{"formula": "NbCoNi6", "sg": "C2/m", "xc": "r²SCAN", "computed E_gap [eV]": 0.00}
{"formula": "Rb5GaAs2", "sg": "R-3m", "xc": "r2SCAN+rVV10", "mean atoms-in-molecules (AIM) charge on Rb [e]": 0.50, "mean atoms-in-molecules (AIM) charge on Ga [e]": 0.04, "mean atoms-in-molecules (AIM) charge on As [e]": -1.26}
{"formula": "C₁₄H₂₂CoN₄O₁₀", "sg": "P1̄", "xc": "r2SCAN+rVV10", "E above hull [meV atom⁻¹]": 321, "energy of cohesion [eV/atom]": 4.52, "density [g/cm³]": 1.74}
{"formula": "bismuth indate (BiInO₃)", "sg": "Pna2₁", "xc": "r²SCAN", "α_V/3 at 300 K [×10⁻⁶ K⁻¹]": 9.7, "mean CLTE, 300 K to 1000 K [×10⁻⁶ K⁻¹]": 10.4, "fully quasi-harmonic thermal expansion coefficient at 300 K [×10⁻⁶ K⁻¹]": 10.2, "thermodynamic Gruneisen parameter (300 K)": 1.15, "(∂P/∂T)_V at 300 K [MPa/K]": 2.8, "zero-point volume expansion [% of volume]": 0.47}
{"formula": "K₂GdF₆", "sg": "P6̄2m", "xc": "r²SCAN", "mean atoms-in-molecules (AIM) charge on K [e]": 0.90, "mean atoms-in-molecules (AIM) charge on Gd [e]": 2.36, "mean atoms-in-molecules (AIM) charge on F [e]": -0.69}
{"formula": "Na₂AgPaCl₈", "sg": "P2/m", "xc": "HSE", "computed E_gap [eV]": 2.07}
{"formula": "perite (PbBiO₂Cl)", "xc": "HSE", "ion-clamped dielectric constant": 5.00, "refraction index": 2.24, "birefringence Δn": 0.111, "electronic zero-frequency reflectivity R(0)": 0.146, "electronic part of the polarisability (α_el) [Å³ per formula unit]": 13.5}
{"formula": "AuGaTe₂", "sg": "P1", "xc": "optB88-vdW", "remark": "doubtful: it includes the strain energy of another functional's geometry", "formation energy [eV/atom]": -0.14}